Computed values

Li2CuO2 (space group P-1) by r2SCAN → unit cell volume 186.4 Å³, number of atoms in the cell 20, volume per atom 9.320 Å³
AuHg8As15 (space group Cm, no. 8) by r2SCAN+rVV10 → unit cell volume (48 atoms) 1129 Å³
YZr2Po3Te3 (space group P-31m, no. 162) by r2SCAN+rVV10 → unit cell volume 598.9 Å³, number of atoms in the cell 18, volume per atom 33.27 Å³
TaMoO4 (space group P2_1/c, no. 14) by r2SCAN+U → unit cell volume (12 atoms) 144.5 Å³
Ti2Pd3Au4 (space group C2/m, no. 12) by PBEsol → unit cell volume 280.6 Å³, number of atoms in the cell 18
K2GaBiO4 (space group P2/m) by LDA → unit cell volume 113.9 Å³, number of formula units Z 1
sodium tripolyphosphate (space group C2/c, no. 15) by r2SCAN → unit cell volume (72 atoms) 943.9 Å³, volume per atom 13.11 Å³
LiLuS2 (space group I41/amd) by PBEsol → unit cell volume 300.3 Å³, number of formula units Z 4